Calculations on K2MoO6Se in P21/c with r2SCAN + SOC yield a spin splitting ΔE_VB of 0.00 meV, a valence-band spin-splitting constant of 0.00 eV Å, a conduction-band spin splitting Δ_c of 0.00 meV and a k-linear conduction-band spin-splitting coefficient of 0.00 eV Å.
Calculations on Rb3KMg2H8 in P-3m1 with r2SCAN yield a m_h* (ab plane) of 5.2 m_0 and an effective mass of holes in the c direction of 2.0 m_0.
With r2SCAN+U, we obtain for CoFeO5V in C2/c a total magnetic moment per atom of 0.00 μ_B/atom.
With r2SCAN+SOC, we obtain for Sc6NiRu2Ir3 in C2/m (+3% uniaxial strain along [010]) a mean density of states in a window of roughly ±0.4 eV centred on E_F of 0.345 states/eV per atom, an E_strained − E_unstrained of 9.447 meV atom⁻¹ and a σ (uniaxial, tension positive) of 6.076 GPa.
Calculations on Mo2Ni3Pt4 in C2/m with r2SCAN yield an electric field gradient (EFG) V_zz at molybdenum nuclei of 3.34 ×10²¹ V/m², a size of the Mo NMR quadrupolar coupling C_Q of 1.78 MHz and a highest Mo NQR frequency of 0.486 MHz.
With r2SCAN+rVV10, we obtain for C34H32N4O8Zn2 in P-1 a distance to the convex hull of 169 meV atom⁻¹, an energy of cohesion of 5.04 eV/atom and a calculated density of 1.71 g/cc.
With HSE06 + SOC, we obtain for electrons in the conduction band of AlBS4Zn in I-4 a Seebeck coefficient at 900 K and a carrier concentration of 1e+18 cm⁻³ of -627 μV K⁻¹, a Seebeck coefficient at 900 K and a carrier concentration of 1e+19 cm⁻³ of -431 μV K⁻¹, a Seebeck coefficient at 900 K and a carrier concentration of 1e+20 cm⁻³ of -253 μV K⁻¹ and a Seebeck coefficient at 900 K and a carrier concentration of 1e+21 cm⁻³ of -117 μV K⁻¹.
Calculations on C at the O position in Ba4In2O in P21/m (site fraction 1/4) with SevenNet-l3i5 (machine-learned potential) yield an energy of substitution of 6.91 eV.
With r2SCAN, we obtain for AsCa2O12W2Y in I41/a an average linear CTE at 100 K of 6.3 ppm/K, an average linear CTE at 200 K of 9.6 ppm/K, an average linear CTE at 300 K of 11.0 ppm/K, an average linear CTE at 400 K of 11.7 ppm/K, an average linear CTE at 500 K of 12.1 ppm/K and an average linear CTE at 700 K of 12.5 ppm/K.
Calculations on BaLaMg6 in Amm2 with r2SCAN yield a bare intraband plasma frequency ħω_p of 2.54 eV, a minimum Drude plasma frequency over polarization directions of 2.18 eV, an energy of the lowest-lying plasmon of 9.84 eV, a Q_LSP (−ε′/ε″) at 633 nm of 0.79, an α_s (opaque sample) of 35 % and a visible light transmission (VLT) through a 10 nm film of 36 %.
With r2SCAN, we obtain for Sc6IrSe2 in P-62m a bare intraband plasma frequency ħω_p of 1.81 eV, a minimum Drude plasma frequency over polarization directions of 1.35 eV, an energy of the lowest-lying plasmon of 10.17 eV, a Q_LSP (−ε′/ε″) at 633 nm of 0.34, an α_s (opaque sample) of 46 % and a visible light transmission (VLT) through a 10 nm film of 36 %.
With r2SCAN+rVV10, we obtain for a sodium antimonide (10-11)/Ba3P2O8 (01-15) stack a work of separation of 0.77 J m-2, a shortest nearest-neighbor distance across the interface of 2.19 Å and a dipole potential step across the interface of -0.50 eV.